Task: estimate the r²SCAN+rVV10 result for Mg2Ga2Se2S3 (P-3m1, No. 164).
Answer: average volume of magnesium atoms by Bader partitioning 5.7 Å³, average volume of gallium atoms by Bader partitioning 13.7 Å³, average volume of selenium atoms by Bader partitioning 32.3 Å³ and average volume of sulfur atoms by Bader partitioning 29.5 Å³

Q: What does RPA@r²SCAN give for intermetallic NbRh2 (Fd-3m, No. 227)?
A: The heat of formation is -0.19 eV/atom.

Q: What does r²SCAN with HSE06 band edges give for S at the O position in cubic lanthanum(III) oxide (remark: further charges may be stable)?
A: The number of unpaired electrons in the +4 charge state is 0.00, the number of unpaired electrons in the +2 charge state is 0.00, the number of unpaired electrons in the 0 charge state is 0.00 and the number of unpaired electrons in the -1 charge state is 1.

Q: What does r²SCAN+D3(BJ) give for Ba2IrNi (R3m)?
A: The crystal density is 6.630 g/cm^3, the nearest-neighbor distance averaged over all atoms is 2.827 angstrom, the a is 4.254 angstrom, the length of lattice vector c is 25.20 angstrom and the mean Ba-site bond distance (CN = 6) is 3.199 angstrom.

Task: estimate the r²SCAN+rVV10 result for intermetallic Mg2YRu2 (I4/mmm, No. 139).
Answer: mean atomic volume 19.9 A^3/atom

Task: estimate the r²SCAN+U result for lithium chromium technetium oxide (Li2CrTc3O8) (R3m, No. 160).
Answer: net magnetization 0.41 T

Q: What does r2SCAN give for intermetallic Sc2Rh2Zn (C2/c, No. 15)?
A: The CIELAB lightness L* is 76, the a* (CIELAB colour) is 1, the CIELAB b* is -1 and the C*ab is 2.

Q: What does r2SCAN give for cobalt iron selenide (CoFeSe4) (P21/c, No. 14)?
A: The net spin moment is 0.17 μB per atom.